Computed values

With DFT (r2SCAN), we obtain for RhIrPt in I4mm a unit-cell volume (6 atoms) of 86.46 Å³. With DFT (r2SCAN), we obtain for tetragonal RuGaO4 in I-4m2 a unit-cell volume of 138.8 Å³ and a number of formula units Z of 2. With HSE06+D3(BJ), we obtain for Mo4ReS9Te in Cm a unit-cell volume (Z = 2) of 519.3 Å³. With DFT (r2SCAN), we obtain for rhombohedral MoNbTa2C3 in R3m a unit-cell volume (hexagonal axes) of 253.4 Å³ and a number of atoms in the cell of 21. Calculations on Zn2AsI in I-42d with hybrid DFT (HSE06) yield a unit-cell volume (16 atoms) of 447.8 Å³. With DFT (r2SCAN), we obtain for rhombohedral ScMnO3 in R3 a unit-cell volume (hexagonal axes, Z = 6) of 324.9 Å³ and a volume per atom of 10.83 Å³. Calculations on tetragonal AlNaPo2 in I4/mcm with DFT (PBEsol) yield a unit-cell volume of 482.8 Å³ and a number of atoms in the cell of 16. Calculations on triclinic Pt2Sc2MgLi in P-1 with r2SCAN+SOC yield a unit-cell volume (6 atoms) of 106.2 Å³. With r2SCAN+rVV10, we obtain for orthorhombic AlCo5MoTa in Amm2 a unit-cell volume (Z = 2) of 189.4 Å³. With MACE-MPA-0 (machine-learned potential), we obtain for orthorhombic Si5Sn in Cmmm (remark: doubtful: it relaxed to a cell whose proportions differ from the given one's by over 8%) a unit-cell volume of 217.0 Å³, a number of formula units Z of 2 and a volume per atom of 18.08 Å³. With MEAM (force field), we obtain for rhombohedral Ni3Co4Fe in R3m a unit-cell volume (hexagonal axes) of 266.7 Å³, a number of formula units Z of 3 and a volume per atom of 11.11 Å³. Calculations on orthorhombic AlZnLa in Imm2 with hybrid DFT (HSE06) yield a unit-cell volume (12 atoms) of 279.6 Å³ and a volume per atom of 23.30 Å³. With DFT (r2SCAN), we obtain for rhombohedral BiAgO2 in R-3m a unit-cell volume (hexagonal axes, Z = 3) of 184.4 Å³. Calculations on orthorhombic NiCo2VSi2 in Pmn21 with DFT (PBE) yield a unit-cell volume (12 atoms) of 140.2 Å³. With rev-vdW-DF2, we obtain for rhombohedral Lu2SiI2 in R-3m a unit-cell volume (hexagonal axes) of 453.6 Å³ and a number of formula units Z of 3. With DFT (r2SCAN), we obtain for monoclinic GaAl3As2BiSb in Cm a unit-cell volume of 424.9 Å³, a number of formula units Z of 2 and a volume per atom of 26.56 Å³. With OFR2, we obtain for NbCrB2 in Amm2 a unit-cell volume of 78.52 Å³ and a number of atoms in the cell of 8. Calculations on monoclinic Y2SeS2 in C2/m with DFT (PBEsol) yield a unit-cell volume of 518.3 Å³ and a number of formula units Z of 4. Calculations on monoclinic MoVTaO8 in Cm with MACE-MPA-0 (machine-learned potential) yield a unit-cell volume (22 atoms) of 306.7 Å³ and a volume per atom of 13.94 Å³. Calculations on monoclinic SnPd8V2 in C2/m with DFT (r2SCAN) yield a unit-cell volume (22 atoms) of 333.7 Å³. Calculations on orthorhombic Co2OF3 in Imma with r2SCAN+U yield a unit-cell volume of 265.4 Å³ and a number of atoms in the cell of 24. With DFT (r2SCAN), we obtain for Cd2GeO4 in I4/mmm a unit-cell volume of 161.2 Å³ and a number of atoms in the cell of 14. With revTPSS, we obtain for rhombohedral magnesium selenide (MgSe) in R3m a unit-cell volume (hexagonal axes, Z = 9) of 478.2 Å³. Calculations on rhombohedral Nb6ZrCl18 in R-3 with r2SCAN+rVV10 yield a unit-cell volume (hexagonal axes) of 1842 Å³ and a number of atoms in the cell of 75.